DFT results

Formula; Space group; Case; Functional; Remark; Result
tetragonal YRh5In4; No. 123; -; r2SCAN; -; "Vzz(Y) -0.64 ×10²¹ V/m²; electric field gradient asymmetry η at the yttrium nucleus 0.00"
cubic ordered Mg0.75Zn0.25S; No. 215; -; DD-r2SCANH with spin-orbit coupling; -; computed band gap 5.1 eV
tetragonal LaFe2As2; No. 139; -; r2SCAN; -; "single-crystal elastic constant C11 153 GPa; single-crystal elastic constant C12 62.4 GPa; single-crystal elastic constant C13 65.1 GPa; single-crystal elastic constant C33 108 GPa; single-crystal elastic constant C44 33.3 GPa; single-crystal elastic constant C66 58.0 GPa"
perovskite TlCrO3; -; -; r2SCAN+U shifted to the HSE06 gap; -; "computed energy difference ΔE (absorption onset minus band gap) 0.69 eV; direct absorption edge (α = 10 μm⁻¹) 2.94 eV; 589 nm absorption coefficient due to k-conserving transitions 1.1 per μm; ideal solar cell efficiency for a 0.5 μm thick absorber with direct absorption only 14.7 %"
rhombohedral CdInPSe; No. 160; hydrogen at an interstitial site (H_i), in the growth that favours it most; r2SCAN+rVV10 with HSE06 band edges; -; midgap formation energy 1.31 eV
trigonal Na9Li4Fe3Zr4Ti4O27; No. 150; -; r2SCAN; -; computed direct band gap 1.46 eV
monoclinic C4H4CuN2O4Re; No. 14; -; r2SCAN+rVV10; -; "O 2p orbital occupancy per atom 4.7; normalized first moment of the occupied O 2p projected density of states about the VBM -4.40 eV; N 2p orbital occupancy per atom 3.2; normalized first moment of the occupied N 2p projected density of states about the VBM -6.01 eV; H 1s orbital occupancy per atom 0.6; normalized first moment of the occupied H 1s projected density of states about the VBM -7.11 eV"
orthorhombic MgNiGe2; No. 63; -; r2SCAN; -; "single-crystal elastic constant C44 23.2 GPa; single-crystal elastic constant C55 57.1 GPa; single-crystal elastic constant C66 25.9 GPa"
monoclinic Ge2SiS4 (010) surface; No. 14; terminated by S over 2 S; r2SCAN+rVV10; -; scalar surface stress ½ Tr f (positive if tensile) 0.1 N/m
orthorhombic Ca2VO3; No. 71; -; HSE06; -; computed band gap 3.6 eV
hexagonal La2Au3Zn6; No. 189; -; r2SCAN; metallic, and in good metals electrons carry most of the heat; "B/G ratio 4.44; compressional wave velocity 3.27 km s⁻¹; transverse elastic wave velocity vt 1.36 km s⁻¹; mean sound velocity vm 1.54 km s⁻¹; Debye temp. 169 K; minimum lattice thermal conductivity κ_min 0.45 W m⁻¹ K⁻¹"
tetragonal BaPr2Sc2O7; No. 136; vacant scandium site (VSc); r2SCAN with HSE06 band edges; -; "ZPL energy for electron capture by the +1 charge state 3.70 eV; dFC (electron capture, initial charge state +1) 2.98 eV"
tetragonal AgAu5Ge; No. 123; -; r2SCAN; -; enthalpy of formation 0.0 eV/atom
tetragonal MgSc2CSn; No. 123; -; SevenNet-0 (machine-learned potential); -; lowest zone-center optical phonon frequency (negative if imaginary) 97.44 cm-1
tetragonal Ca4Pd2N; No. 139; -; r2SCAN; -; "mean Bader charge on calcium atoms 1.36 e; mean Bader charge on palladium atoms -1.72 e; mean Bader charge on nitrogen atoms -1.98 e"
tetragonal Ca6As3O2; No. 139; -; r2SCAN; metallic, and in good metals electrons carry most of the heat; "B/G ratio 1.85; compressional wave velocity 5.55 km s⁻¹; transverse elastic wave velocity vt 3.11 km s⁻¹; mean sound velocity vm 3.47 km s⁻¹; Debye temp. 366 K; minimum lattice thermal conductivity κ_min 0.83 W m⁻¹ K⁻¹"